DFT results

r2SCAN+rVV10 with HSE06 band edges gives the B-type pentoxide-structured Nb2O5(111)–Os(0001) interface a Schottky barrier Φn of 0.54 eV. r²SCAN predicts that MnO6PtRh (P-31c, trigonal) has an enthalpy of formation of -1.0 eV/atom. r2SCAN+rVV10 predicts that AgBr6K2Ru (R-3m, rhombohedral) has an E above hull of 46 meV/atom, a cohesive energy of 3.06 eV/atom and a mass per unit volume of 4.33 g/cc. HSE06 gives La2O2Se (P-3m1) a calculated smallest valence-to-conduction band separation at the same k-point of 3.64 eV and a bandgap calculated with spin–orbit coupling (SOC) of 3.24 eV. r2SCAN+rVV10 with HSE06 band edges gives a S vacancy defect (Vac_S) in InSSb (C2/m, monoclinic) a no-phonon line energy for hole trapping by the defect in charge state -1 of 1.13 eV, a dFC (hole capture, initial charge state -1) of 0.39 eV, an average vibrational quantum for hole capture by a center of charge -1 of 14 meV, a Huang–Rhys factor (lower bound) for hole capture in the -1 charge state of 27.5, a ΔEb (classical, nonradiative hole capture, q = -1) of 0.35 eV and a free-to-bound emission peak (radiative hole capture, initial q = -1) of 0.74 eV. HSE06 predicts that a native N interstitial (N_i) in AlN has a metastable charge-state transition level (-2/-3) referenced to the VBM of 4.20 eV and a metastable charge-state transition level (-2/-3) under the CBM of 1.39 eV. r2SCAN with HSE06 band edges gives interstitial H in Li6Ho(BO3)3 (P21/c) (in the growth that favours it most) a formation energy at the VBM for charge state +1 of -1.75 eV and a formation energy at the VBM for charge state -1 of 5.43 eV. r2SCAN+U predicts that CuO7P2Sr (P21/c, monoclinic) has a nearest-neighbour P–O distance of 1.51 Å, a nearest-neighbour Cu–O distance of 1.92 Å and a nearest-neighbour Sr–O distance of 2.50 Å.